Computed values

Crystal  Space group  System  Functional  Result
InMg2Ca3  Cmmm, no. 65  -  r2SCAN  optical reflectivity R at 450 nm 61 %; optical reflectivity R at 550 nm 63 %; optical reflectivity R at 633 nm 58 %; optical reflectivity R at 650 nm 57 %
ordered Sr2Ir2GaSi0.5Ge0.5  I4mm, no. 107  -  HSE06  density of states within about 0.4 eV of the Fermi energy 0.390 states/eV per atom
HfS3  P21/m  (001) surface, ending in 2 S over Hf, from the bulk band edges  r2SCAN+rVV10  surface electron affinity χ 4.80 eV
Sr2As2O2Te3  C2/m, no. 12  -  r2SCAN  average volume per atom 25.7 Å3/atom